{"formula": "calcium cadmium hafnium oxide (CaCdHf2O6)", "sg": "Imm2", "xc": "PBEsol", "polycrystalline shear modulus in the Voigt-Reuss-Hill approximation [GPa]": 86.53, "aggregate Young's modulus Y (VRH) [GPa]": 223.7, "ν (Hill average)": 0.293, "isotropic aggregate V_P [km s⁻¹]": 6.089, "transverse elastic wave velocity in the polycrystal [km s⁻¹]": 3.297}
{"formula": "La3Si3Cl2", "sg": "C2/m", "xc": "HSE06+SOC", "S (undoped, highest-σ direction, 300 K) [uV/K]": -11, "S (undoped, highest-σ direction, 600 K) [uV/K]": -21, "S (undoped, highest-σ direction, 900 K) [uV/K]": -30, "S (undoped, second-best conducting axis, 300 K) [uV/K]": 31, "S (undoped, second-best conducting axis, 600 K) [uV/K]": 27, "S (undoped, second-best conducting axis, 900 K) [uV/K]": 8}
{"formula": "lanthanum yttrium selenide (La3YSe6)", "sg": "Pnnm", "xc": "r²SCAN+rVV10", "enthalpy of formation [eV per atom]": -2.33}
{"formula": "ruthenium hafnium silicide (Ru4Hf3Si)", "sg": "Im-3m", "xc": "HSE06", "density of states N(E) averaged over approximately E_F ± 0.4 eV [states/eV per atom]": 0.075}
{"formula": "ReSi2O3(PO4)3", "sg": "P-1", "xc": "r2SCAN", "P–O nearest-neighbor distance [Å]": 1.50, "Si–O nearest-neighbor distance [Å]": 1.59, "Re–O nearest-neighbor distance [Å]": 1.69}
{"formula": "intermetallic Y3NiIn3Ga2", "sg": "P-62m", "xc": "r2SCAN", "calculated band gap E_g [eV]": 0.00}
{"formula": "intermetallic Y6Pt2In", "sg": "Immm", "xc": "r2SCAN", "plasma energy [eV]": 1.65, "rms electron group velocity at E_F [×10⁵ m/s]": 1.96, "bulk resistivity × electron mean free path [×10⁻¹⁶ Ω m²]": 39.9, "plasma frequency along the direction where it is lowest [eV]": 1.63, "maximum plasma frequency [eV]": 1.68, "resistivity × MFP along the best axis [×10⁻¹⁶ Ω m²]": 38.5}
{"formula": "calcium lanthanum selenide (CaLa2Se4)", "sg": "I-42d", "case": "(101) surface plane, outermost layer a half-occupied layer of La, subsurface Se and Ca", "xc": "r²SCAN+rVV10", "surface energy averaged over both terminations [J m-2]": 0.91, "lowest empty surface level below the bottom of the conduction band [eV]": 0.26, "average tensile surface stress (τ_11 + τ_22)/2 [N/m]": -0.1}
{"formula": "BaC2S2O6F6", "sg": "C2/c", "xc": "r²SCAN and r²SCAN+rVV10", "max. polar LO freq. [cm^-1]": 1337}
{"formula": "Cs3KTl2H6", "sg": "P-3m1", "xc": "r²SCAN+rVV10", "valence-band hole effective mass within the ab plane [m₀]": 1.3, "hole effective mass along the c axis [m₀]": 0.31}
{"formula": "C8H8Cl2O6", "sg": "P21/c", "xc": "r2SCAN", "E_g (r2SCAN, no SOC) [eV]": 3.06}
{"formula": "inverse perovskite Nd3InN", "xc": "r2SCAN", "mean imaginary part of the interband dielectric function from 800 to 2500 nm": 9.7}